TiZr2TaN4 in #65; r2SCAN; unit cell volume 177.7 Å³; number of formula units Z 2
AlTa6Sb in #200; PBEsol; unit cell volume 142.1 Å³; number of formula units Z 1